Simulation summary

Q: What does r2SCAN give for Sr2CuReO6 [P21/c]?
A: The unit cell volume is 253.0 Å³ and the number of formula units Z is 2.

Task: estimate the r2SCAN result for Hg2Mg2BeSe3Te2 [Cm].
Answer: unit cell volume (Z = 2) 558.0 Å³ and volume per atom 27.90 Å³

Q: What does vdW-DF3-opt1 give for C6H14N4O4Te2 [P-1]?
A: The unit cell volume (30 atoms) is 335.1 Å³.

Task: estimate the PBEsol result for CaCo3SnGe [P-6m2].
Answer: unit cell volume (6 atoms) 94.27 Å³